Task: estimate the perturbation theory (r²SCAN) result for K2ZrTe3 (P21/c).
Answer: electronic contribution to the dielectric constant as entered in AMSET 10.3

Q: What does perturbation theory (r²SCAN) give for ScGeSbTe4 (Pnma)?
A: The electronic contribution to the dielectric constant as entered in AMSET is 15.7.

Q: What does perturbation theory (r²SCAN) give for chalcopyrite CdGeP2 (I-42d) (temperature: 300, bands: hse06, carriers: holes, doping: 19)?
A: The electronic contribution to the dielectric constant as entered in AMSET is 10.8.

Task: estimate the perturbation theory (r²SCAN) result for Se2S (C2).
Answer: electronic contribution to the dielectric constant as entered in AMSET 6.7